monoclinic NdB3O6 (space group C2/c, monoclinic), vacant B site (Va_B), Wyckoff 4e, fractional coordinates (0, 0.78, 0.25), defect formation energy minimized over allowed chemical potentials; r²SCAN with HSE06 band edges; charge-state -3 formation energy (EF at the VB maximum): 11.88 eV
monoclinic CuLaTeS (space group P21/c, monoclinic); r2SCAN; computed band gap: 0.68 eV
monoclinic AlGaZnAg3 (space group P21/m, monoclinic); r2SCAN; 4d-projected electron count per Ag site in the occupied bands: 9.8; mean energy of the filled silver 4d states measured from the Fermi level: -5.49 eV; 3d-projected electron count per Zn site in the occupied bands: 10; mean energy of the filled zinc 3d states measured from the Fermi level: -7.83 eV; 4s-projected electron count per Ga site in the occupied bands: 1.2; mean energy of the filled gallium 4s states measured from the Fermi level: -6.15 eV
C6H2Cl2O4 (space group P21/c), at 6 GPa; r2SCAN; mh* (harmonic average over directions): 2.077 m_0
pyrostilpnite Ag3SbS3; r²SCAN + SOC; S (undoped, τ ∝ 1/DOS, 900 K): -746 uV/K
C14H26CoO6 (space group P-1); r²SCAN+rVV10; energy above the ground-state hull: 120 meV per atom; energy of cohesion: 4.44 eV atom⁻¹; ρ: 1.52 g/cc
orthorhombic AuPt3O6 (space group Cmmm, orthorhombic); r2SCAN; hyperbolic spectral bandwidth Δ(ħω): 0.27 eV; mean ε2 over 800–2500 nm (interband only, no Drude term): 3.1
rhombohedral Zr3ScF15 (space group R-3c, rhombohedral); r2SCAN; electron Fröhlich coupling constant: 11.1; mean polar LO phonon energy: 70 meV
cubic Zn7Cr (space group Fm-3m, cubic); r2SCAN; volume dependence of the magnetic moment, ∂ln m/∂ln V: 1.01; bulk modulus (K): 90.3 GPa
tetragonal In2NbTi3 (space group P4/mmm, tetragonal), under 10 GPa; SOGGA11; lowest ω_opt(Γ) (< 0 if imaginary): 93.51 cm⁻¹
Ga2SbSe (space group P4/mmm); LDA; mean density of states in a window of roughly ±0.2 eV centred on EF: 0.331 states/eV per atom
hexagonal Rh6WV (space group P-6m2, hexagonal); r2SCAN; L* value: 87; a*: -1; CIELAB b*: -1; C* (CIELAB color): 1